Calculated properties

Crystal	Space group	Theory	Remark	Result
Bi2Ni2O5	P21/c	r2SCAN+U+rVV10	-	unit cell volume (Z = 4) 477.4 Å³
Mg2In2S5	P-3m1	r2SCAN+rVV10	-	unit-cell volume (Z = 1) 200.2 Å³
TaPd3Au4	P4mm	DFT (r2SCAN)	-	cell volume (8 atoms) 131.4 Å³
FeZr24W7N48	Cm	DFT (r2SCAN)	-	unit cell volume (Z = 2) 1987 Å³
TlGeP	P3m1	DFT-LDA	-	volume of the conventional unit cell 149.4 Å³; number of formula units Z 2
Nb2Se5	C2/c	hybrid DFT (HSE06)	-	unit cell volume 703.5 Å³; number of atoms in the cell 28
CoAuSn	I4/mmm	DFT (r2SCAN)	-	unit cell volume (Z = 4) 204.3 Å³
Hf3Ta4N7	C2/m	r2SCAN+SOC	-	unit cell volume (28 atoms) 311.8 Å³; volume per atom 11.13 Å³
Mo2RuCo	P4/mmm	MACE-MPA-0 (machine-learned potential)	-	volume of the conventional unit cell 55.88 Å³; number of atoms in the cell 4
ZnAl2S4	Fd-3m	DFT (PBE)	-	cell volume V (Z = 8) 1027 Å³
hexagonal WSi2	P6222	DFT (PBEsol)	-	unit cell volume (9 atoms) 119.7 Å³
FeN2	Pnnm	DFT (r2SCAN)	-	cell volume V 48.30 Å³; number of formula units Z 2
HfScAu8Zn2	P-1	optPBE-vdW	-	unit cell volume 217.9 Å³; number of formula units Z 1; volume per atom 18.16 Å³
BiSbSe3	C2/m	PET-OMAD-S (machine-learned potential)	doubtful: it relaxed to a cell whose proportions differ from the given one's by over 8%	unit cell volume (Z = 4) 543.3 Å³
SrCeCuSeS2	Cmcm	DFT (r2SCAN)	-	conventional cell volume (24 atoms) 595.2 Å³
chalcopyrite AgTlSe2	-	PET-OMAD-S (machine-learned potential)	-	cell volume V 454.1 Å³; number of atoms in the cell 16
V2WO8	Cm	DFT (r2SCAN)	-	cell volume V (22 atoms) 285.6 Å³
Zn4InGaO7	P63/mmc	SevenNet-l3i5 (machine-learned potential)	-	unit cell volume (Z = 2) 320.2 Å³; volume per atom 12.31 Å³
MoSnS2Se2	P3m1	rev-vdW-DF2	-	volume of the unit cell 128.5 Å³; number of formula units Z 1
Hf3Cu4Ga2	P-62m	DFT (r2SCAN)	-	cell volume 139.7 Å³; number of atoms in the cell 9; volume per atom 15.52 Å³
Ag2Mg3Zn	P63/mmc	DFT (r2SCAN)	-	unit cell volume 227.6 Å³; number of formula units Z 2
PtCrSnO6	P42nm	DFT (r2SCAN)	-	conventional cell volume (18 atoms) 194.6 Å³
CaYIrRh3	R3m	CHGNet 0.3.0 (machine-learned potential)	-	cell volume (hexagonal axes) 327.4 Å³; number of atoms in the cell 18
Ga2Al2SiO8	C2/m	PBE+D3	-	unit cell volume (Z = 2) 263.5 Å³; volume per atom 10.13 Å³